Formula  Symmetry  Method  Result
LaRhGa4SiGe  P4mm  DFT (PBEsol)  unit cell volume 146.2 Å³; number of formula units Z 1; volume per atom 18.27 Å³
RbK3Ag4Se4  I4mm  PET-MAD-S 1.6 (machine-learned potential)  unit cell volume 642.6 Å³; number of formula units Z 2